Calculated properties

Calculations on ZrSnSi [C2/c] with Eliashberg theory (on r2SCAN's linear response, with PBEsol's spin-orbit correction) yield a product λ⟨ω²⟩ of EPC constant and mean square phonon frequency in r2SCAN, with any SOC correction of 165 meV² and a logarithmic average phonon frequency ω_log in r2SCAN, including any spin-orbit correction of 15.8 meV.
With r2SCAN meta-GGA, we obtain for CuCd2 [Fddd] a product λ⟨ω²⟩ of EPC constant and mean square phonon frequency in r2SCAN, with any SOC correction of 40 meV² and an ωln of 6.92 meV.